Compound  Functional  Remark  Result
cubic Ir(100) on top of tetragonal Pb2ZrTiO6(110) [perovskite (100)]  r2SCAN+rVV10  this method failed a lab check: work of separation  work per unit area to separate the interface into two free surfaces 1.80 J m⁻²
α-Al(110) on top of antiperovskite Ti3InN(110), fit 4  r2SCAN+rVV10  -  work per unit area to separate the interface into two free surfaces 3.58 J m⁻²; minimum interfacial distance 2.63 angstrom; contact potential 0.653 eV
Pnma GeSe(100) on Fm-3m PbSe(111)  r2SCAN+rVV10  -  work per unit area to separate the interface into two free surfaces 0.37 J m⁻²; minimum interfacial distance 3.31 angstrom; interfacial dipole 0.02 eV
MoO2(100)–W(110) interface  r2SCAN+rVV10  this method failed its lab check  reversible work per unit area to separate the interface into two free surfaces 2.66 J m⁻²; metal–substrate work of adhesion Wa (not exceeding 2σ_metal) 2.66 J m⁻²; equilibrium contact angle 109 degrees
P4/nmm BiOI(001) on F-43m BeS(100)  r2SCAN+rVV10  -  work per unit area to separate the interface into two free surfaces 0.238 J m⁻²; minimum interfacial distance 2.60 angstrom; interfacial dipole -0.408 eV
orthorhombic Ba2ZnBi2(010) on top of 4H SiC(11-20)  r2SCAN+rVV10  -  work per unit area to separate the interface into two free surfaces 1.14 J m⁻²; minimum interfacial distance 2.77 angstrom; interfacial dipole -1.98 eV
cubic ZnGa2O4(110) on top of cubic Ag3PO4(110)  r2SCAN+rVV10  -  work per unit area to separate the interface into two free surfaces 1.05 J m⁻²; minimum interfacial distance 1.85 angstrom; interfacial dipole -0.25 eV
rhombohedral AlF3(01-12) on top of tetragonal Ba2HfS4(001)  r2SCAN+rVV10  -  work per unit area to separate the interface into two free surfaces 0.84 J m⁻²; minimum interfacial distance 2.46 angstrom; interfacial dipole 3.34 eV
BeAl2O4(100)–Pt(111) interface  r2SCAN+rVV10  this method failed a lab check: a work of adhesion's change between two substrates  reversible work per unit area to separate the interface into two free surfaces 1.52 J m⁻²; metal–substrate work of adhesion Wa (not exceeding 2σ_metal) 1.52 J m⁻²; equilibrium contact angle 106 degrees
trigonal SnS2(0001) on top of tetragonal CuAlS2(101)  r2SCAN+rVV10  -  work per unit area to separate the interface into two free surfaces 0.271 J m⁻²; minimum interfacial distance 2.21 angstrom; interfacial dipole -0.0904 eV
cubic LaRh2(111) on top of cubic NiAl(111)  r2SCAN+rVV10  -  work per unit area to separate the interface into two free surfaces 3.30 J m⁻²; minimum interfacial distance 2.30 angstrom; contact potential -1.20 eV
orthorhombic Y3TaO7(110) on top of trigonal HfSe2(0001)  r2SCAN+rVV10  -  work per unit area to separate the interface into two free surfaces 0.68 J m⁻²; minimum interfacial distance 2.01 angstrom; interfacial dipole -0.66 eV
cubic Fe(100) on top of orthorhombic InGaN2(100) [wurtzite (11-20)]  r2SCAN+rVV10  this method failed a lab check: work of separation  work per unit area to separate the interface into two free surfaces 2.19 J m⁻²
tetragonal CuAlS2(110) on top of monoclinic SrBi2O4(100)  r2SCAN+rVV10  -  work per unit area to separate the interface into two free surfaces 0.741 J m⁻²; minimum interfacial distance 1.78 angstrom; interfacial dipole 2.75 eV
4H SiC(10-10) on top of orthorhombic AlGaN2(110) [wurtzite (10-10)], fit 3  r2SCAN+rVV10  -  work per unit area to separate the interface into two free surfaces 2.73 J m⁻²; minimum interfacial distance 1.69 angstrom; interfacial dipole 1.03 eV
hexagonal HfB2(10-11) on top of cubic KHgF3(110)  r2SCAN+rVV10  this method failed a lab check: work of separation  work per unit area to separate the interface into two free surfaces 2.61 J m⁻²
rhombohedral RbSmS2(0001) on top of trigonal Ge2Sb2Te5(0001)  r2SCAN+rVV10  -  work per unit area to separate the interface into two free surfaces 0.226 J m⁻²; minimum interfacial distance 3.81 angstrom; interfacial dipole -1.96 eV
cubic LiCl(100) on top of monoclinic In2Ge2O7(010)  r2SCAN+rVV10  -  work per unit area to separate the interface into two free surfaces 1.04 J m⁻²; minimum interfacial distance 1.88 angstrom; interfacial dipole 0.245 eV
hexagonal CdS(11-20) on top of trigonal CaIr2P2(10-10)  r2SCAN+rVV10  -  work per unit area to separate the interface into two free surfaces 1.29 J m⁻²; minimum interfacial distance 2.36 angstrom; interfacial dipole 1.54 eV
TiSi2(021) (Cmcm) on top of cubic GaP(110)  r2SCAN+rVV10  this method failed a lab check: work of separation  work per unit area to separate the interface into two free surfaces 1.35 J m⁻²
P42/mnm IrO2(100) on Fm-3m Ni(110)  r2SCAN+rVV10  -  work per unit area to separate the interface into two free surfaces 3.01 J m⁻²; minimum interfacial distance 1.82 angstrom; contact potential 1.71 eV
tetragonal GeO2(100) on top of rhombohedral Sb2Te3(0001)  r2SCAN+rVV10  -  work per unit area to separate the interface into two free surfaces 0.263 J m⁻²; minimum interfacial distance 3.13 angstrom; interfacial dipole 0.962 eV
tetragonal MnAl(101) on top of hexagonal WC(10-10)  r2SCAN+rVV10  -  work per unit area to separate the interface into two free surfaces 4.45 J m⁻²; minimum interfacial distance 1.88 angstrom; contact potential -0.697 eV
fcc Pt(111) on top of hexagonal WN(0001)  r2SCAN+rVV10  -  work per unit area to separate the interface into two free surfaces 7.14 J m⁻²; minimum interfacial distance 2.67 angstrom; contact potential 0.478 eV
hexagonal Hf(0001) on top of fcc Pt(111)  r2SCAN+rVV10  -  work per unit area to separate the interface into two free surfaces 6.13 J m⁻²; minimum interfacial distance 2.52 angstrom; contact potential -1.27 eV
Pm-3m RbGeI3(110) on P63/mmc AgCoO2(10-14)  r2SCAN+rVV10  -  work per unit area to separate the interface into two free surfaces 1.22 J m⁻²; minimum interfacial distance 1.84 angstrom; interfacial dipole -0.33 eV
hexagonal Mg(0001) on top of hexagonal LiPd(10-11)  r2SCAN+rVV10  -  work per unit area to separate the interface into two free surfaces 2.05 J m⁻²; minimum interfacial distance 2.60 angstrom; contact potential 0.140 eV
cubic Pd3Sn(100) on top of tetragonal Ba2SnO4(001)  r2SCAN+rVV10  this method failed a lab check: work of separation  work per unit area to separate the interface into two free surfaces 0.962 J m⁻²
hexagonal TaB2(0001) on top of orthorhombic Ca2Ga2O5(110)  r2SCAN+rVV10  this method failed a lab check: work of separation  work per unit area to separate the interface into two free surfaces 1.83 J m⁻²
F-43m InP(110) on F-43m CdSe(110)  r2SCAN+rVV10  -  reversible work per unit area to separate the interface into two free surfaces 1.25 J m⁻²; minimum distance across the interface 2.53 angstrom; interfacial dipole -0.11 eV
rhombohedral CdCl2(0001) on top of tetragonal BiOI(001)  r2SCAN+rVV10  -  work per unit area to separate the interface into two free surfaces 0.175 J m⁻²; minimum interfacial distance 3.69 angstrom; interfacial dipole -0.0329 eV
bcc K(111) on top of rhombohedral Bi2Se3(0001)  r2SCAN+rVV10  this method failed a lab check: work of separation  work per unit area to separate the interface into two free surfaces 0.893 J m⁻²